Simulation summary

orthorhombic Sn2Cu4La3Ge2 in Immm, no. 71 was studied in r2SCAN, where its Ge 4p partial density of states at the Fermi level per eV per Ge atom equals 0.13. Mg3BN3 in P63/m was studied in AM05 (remark: without LO-TO splitting), where its maximum zone-center phonon frequency (no LO-TO splitting) equals 1014 cm^-1. orthorhombic CoZrSc2 in Cmcm, no. 63 was studied in r2SCAN, where its bulk modulus B equals 78 GPa. orthorhombic PbHgNa2 in Cmcm, no. 63 was studied in r2SCAN, where its electronic density of states at the Fermi level N(E_F) equals 0.22 per eV per atom. tetragonal RaLi2GeSe4 in I-42m, no. 121 (-0.8% biaxial strain in the (001) plane) was studied in HSE06, where its unit-cell parameter a equals 6.981 angstrom, its c-axis length equals 8.740 angstrom, its mass density equals 4.900 g/cm3, its mean nearest-neighbour distance equals 2.554 angstrom, its shortest bond length from Ra to its first coordination sphere equals 3.344 angstrom and its longest Ra–X distance (X = first-shell neighbor) equals 3.526 angstrom. orthorhombic TiBa2Se3S in Immm, no. 71 was studied in HSE06+SOC, where its S_a (undoped, 300 K) equals -546 μV K⁻¹, its S_a (undoped, 600 K) equals -275 μV K⁻¹, its S_a (undoped, 900 K) equals -190 μV K⁻¹, its undoped b-axis Seebeck coefficient at 300 K equals -417 μV K⁻¹, its undoped b-axis Seebeck coefficient at 600 K equals -203 μV K⁻¹ and its undoped b-axis Seebeck coefficient at 900 K equals -140 μV K⁻¹. monoclinic IrSnS in P21/c, no. 14 was studied in r2SCAN, where its elastic stiffness constant C11 equals 211 GPa, its elastic stiffness constant C12 equals 79.3 GPa, its elastic stiffness constant C13 equals 75.2 GPa, its elastic stiffness constant C22 equals 273 GPa, its elastic stiffness constant C23 equals 80.4 GPa and its elastic stiffness constant C33 equals 227 GPa. monoclinic PtZr5 in Cm, no. 8 was studied in r2SCAN, where its L* value equals 81, its a* value equals 0.00, its CIELAB b* equals 1 and its colour coordinate C* (CIELAB) equals 1. Within rVV10, Sn3Ge2S10 in P-3m1 is found to have a lowest zone-center optical phonon frequency (negative if imaginary) of 16.52 cm^-1. Mo2C(010) grown on RuAl2(001) was studied in r2SCAN+rVV10 (remark: this method failed a lab check: work of separation), where its work per unit area to separate the interface into two free surfaces equals 4.02 J m⁻². Within DD-r2SCANH, triclinic C18H12N4 in P-1, no. 2 (-1.5% biaxial strain in the (001) plane) is found to have a calculated smallest direct gap of 3.173 eV. Within r2SCAN+rVV10, AlB2-type YSi2(10-11) grown on BPO4(100) is found to have a shortest film–substrate distance of 2.65 angstrom and an interface dipole of 0.53 eV.